Formula  Symmetry  Case  Method  Remark  Result
LiGdS2  R-3m, rhombohedral  -  r2SCAN  -  crystal density 4.53 g/cm³; formation energy with respect to competing phases -32 meV atom⁻¹; E_coh per atom 4.95 eV per atom
Sb4S3Te3  -  Br_Te center (site 1 of 3) in a sheet, 1 in every 6 substituted  RPBE  doubtful  electron work function 4.74 eV
MgCoN  P-6m2, hexagonal  -  r2SCAN  -  average volume per atom 13.8 Å3/atom
TlTaI2Cl6  P-1  -  r2SCAN+rVV10  -  ΔH_f -1.24 eV per atom